Calculations on HfZrTaNb2N5 in Imm2 with DFT-r2SCAN yield a unit-cell volume of 223.0 Å³ and a number of formula units Z of 2. With r2SCAN+D3(BJ)-ATM+SOC, we obtain for C2H6Zn in P2_1/c a conventional cell volume (18 atoms) of 169.1 Å³. Calculations on the potassium silver rhodium fluoride K2AgRhF6 in Cc with DFT-PBEsol yield a conventional cell volume of 629.2 Å³ and a number of formula units Z of 4. With DFT-PBE, we obtain for the barium yttrium iron oxide BaYFe2O5 in P4/mmm a conventional cell volume (9 atoms) of 115.8 Å³. Calculations on GeSc2Te4 in R-3m with DFT-PBEsol yield a cell volume (hexagonal axes, 21 atoms) of 606.0 Å³ and a volume per atom of 28.86 Å³. Calculations on La2Fe2Si2N in C2/m with DFT-r2SCAN yield a unit cell volume (Z = 2) of 254.5 Å³ and a volume per atom of 18.18 Å³. With DFT-r2SCAN, we obtain for Al4CON2 in I-42m a cell volume (Z = 2) of 172.3 Å³. With RPBE, we obtain for NaCeP2Se6 in P2_1/c a unit cell volume of 1146 Å³ and a number of atoms in the cell of 40. With PBE+U, we obtain for Gd2Pd2In intermetallic in P4/mbm a unit cell volume (Z = 2) of 230.5 Å³. Calculations on the platinum aluminum gallium arsenide Pt10AlGaAs2 in I4/mmm with HSEsol yield a unit-cell volume of 425.5 Å³, a number of formula units Z of 2 and a volume per atom of 15.20 Å³. Calculations on M-yttrium niobate with PET-MAD-S 1.6 (machine-learned potential) yield a unit cell volume of 295.8 Å³ and a number of atoms in the cell of 24. With DFT-HSE06, we obtain for Zn3SeS2 in Cc a volume of the conventional unit cell of 503.3 Å³ and a number of atoms in the cell of 24. Calculations on the sodium ytterbium telluride NaYbTe2 in R-3m with PET-OMat-S (machine-learned potential) yield a unit cell volume (hexagonal axes) of 375.7 Å³ and a number of atoms in the cell of 12. Calculations on WMoCo3Al3 intermetallic in Pmm2 with DFT-PBEsol (remark: doubtful: it relaxed to a cell whose proportions differ from the given one's by over 8%) yield a cell volume of 102.9 Å³ and a number of formula units Z of 1. With DFT-PBE, we obtain for U4ZrSiSb3 in P-6c2 a unit cell volume of 429.5 Å³, a number of atoms in the cell of 18 and a volume per atom of 23.86 Å³. With DFT-PBEsol, we obtain for iron in Fm-3m (remark: doubtful) a volume of the unit cell of 39.43 Å³ and a number of atoms in the cell of 4. With DFT-PBE, we obtain for Zr2Be intermetallic in I4/mmm a volume of the unit cell (Z = 2) of 111.1 Å³. Calculations on PdAg4 intermetallic in Immm with EAM (force field) yield a unit cell volume (Z = 2) of 165.3 Å³ and a volume per atom of 16.53 Å³. With DFT-PBE, we obtain for the yttrium aluminum nitride YAl3N4 in P3m1 a volume of the unit cell (Z = 1) of 99.25 Å³ and a volume per atom of 12.41 Å³. Calculations on Cd2Zn2Se3Te in Pm with DFT-r2SCAN yield a unit cell volume (8 atoms) of 217.4 Å³. Calculations on the tungsten sulfide W2S in P4/nmm with HSE06+D3(BJ) yield a cell volume (Z = 2) of 91.34 Å³. Calculations on Zr4CB3 in P2/m with DFT-r2SCAN yield a unit cell volume (Z = 1) of 114.4 Å³. Calculations on half-Heusler LiAuSb with DFT-r2SCAN yield a volume of the unit cell of 253.2 Å³ and a number of formula units Z of 4. With DFT-PBEsol, we obtain for half-Heusler LuNiSb a volume of the unit cell of 235.7 Å³ and a number of atoms in the cell of 12.